First-principles data

r²SCAN+rVV10 gives the ML h-BN/Pt(111) interface an unrelaxed work of adhesion of 0.496 J/m2, a monolayer–substrate separation of 3.27 Å, a contact work function of 5.823 eV and a change in vacuum level upon adsorption of the 2D material of -0.837 eV.